Calculated properties

constrained RPA (on r2SCAN's bands without spin) predicts that CsMnI3 in No. 194 (bands: r2scan) has a U_cRPA (frontier d bands) of 3.7 eV, a cRPA Hund's coupling J for the frontier d bands of 0.46 eV, a U/W (cRPA, frontier d bands) of 1.54 and an energy needed to transfer an electron from one ion to another, normalized by its orbitals' broadening from hopping of 5.17.
constrained RPA (on r2SCAN's bands without spin) gives betaII-Li2FeSiO4 (bands: r2scan) a U_cRPA (frontier d bands) of 5.9 eV, a cRPA Hund's coupling J for the frontier d bands of 0.53 eV and a U/W (cRPA, frontier d bands) of 2.60.
constrained RPA (on PBEsol's bands without spin) gives KTiF4 in No. 123 a U_cRPA (frontier d bands) of 7.1 eV, a cRPA Hund's coupling J for the frontier d bands of 0.48 eV, a U/W (cRPA, frontier d bands) of 4.22 and an energy needed to transfer an electron from one ion to another, normalized by its orbitals' broadening from hopping of 4.28.
constrained RPA (on PBEsol's bands without spin) gives PbFe2F6 in No. 15 a U_cRPA (frontier d bands) of 6.2 eV, a cRPA Hund's coupling J for the frontier d bands of 0.59 eV and a U/W (cRPA, frontier d bands) of 4.17.